Simulation summary

When MnGeO3 [R3c] is calculated with HSEsol (remark: not the ground state), the net magnetic moment is 5.0 μB/formula unit.
We ran PBE+U on NiSr2B2O6 [P21/c, monoclinic] (remark: another spin order may be lower) and found that its net moment per formula unit is 2.00 μB.
When GaCuMg [Cmcm, orthorhombic] is calculated with r2SCAN, the net magnetic moment is 0.00 μB/formula unit.
We ran rVV10 on Pt3Fe [P4/mmm, tetragonal] and found that its net magnetic moment is 0.00 μB per formula unit.
When VNbFeO6 [P1, triclinic] is calculated with PBEsol (remark: another spin order may be lower), the net moment per formula unit is 4.00 μB.
When TmPtP [P-6m2] is calculated with r2SCAN (remark: 4f moments left out), the net magnetic moment is 0.00 μB per formula unit.
We ran HSE06 on L12 Pd3Fe [Pm-3m, cubic] and found that its total spin moment is 4.64 μB/formula unit.
When VLiO3 [Pnma, orthorhombic] is calculated with r2SCAN, the net magnetic moment is 0.00 μB per formula unit.
When NiBaKF7 [P21, monoclinic] is calculated with r²SCAN+U, the net moment is 0.00 μB/formula unit.
We ran LDA on SnFe5 [P-3m1, trigonal] and found that its total spin moment per formula unit is 11.30 μB.
We ran LDA on L10 NiCo [P4/mmm, tetragonal] and found that its magnetic moment per formula unit is 2.26 μB.
We ran r2SCAN on MoSi62As [R3m, rhombohedral] (remark: the magnetic order is undecided) and found that its magnetic moment per formula unit is 1.00 μB.
When TcLiO4 [F-43m, cubic] is calculated with PBE, the total moment μ_tot is 0.00 μB per formula unit.
We ran PBEsol on CoIr [P-6m2, hexagonal] and found that its net magnetic moment is 1.68 μB per formula unit.
When AlScTeO6 [P312, trigonal] is calculated with LDA, the net moment is 0.00 μB/formula unit.
We ran r²SCAN+U on CrMn3O6 [P1, triclinic] and found that its net moment is 0.00 μB/formula unit.
We ran LDA on Pt5Cr [P-62m, hexagonal] (remark: not the ground state) and found that its net moment is 2.22 μB/formula unit.
We ran r2SCAN on Ni5LaGe3 [Cmcm, orthorhombic] and found that its net magnetic moment is 0.00 μB/formula unit.
When YPt2Be2 [Fddd] is calculated with r2SCAN, the total magnetic moment is 0.00 μB per formula unit.
We ran LDA on Ni3Co [R-3m, rhombohedral] and found that its total spin moment is 3.34 μB/formula unit.
When Ag5Rh [P4/mmm, tetragonal] is calculated with r²SCAN+SOC (remark: another spin order may be lower), the magnetic moment is 0.80 μB per formula unit.
When N3H12Pb3BiTe4F4 [R3m, rhombohedral] is calculated with optB86b-vdW, the magnetic moment is 0.00 μB per formula unit.
We ran r²SCAN+rVV10 on AlInCu2SeS3 [P1, triclinic] and found that its total spin moment is 0.00 μB per formula unit.
When ScMoSi [Pnma] is calculated with r2SCAN, the total spin moment is 0.00 μB/formula unit.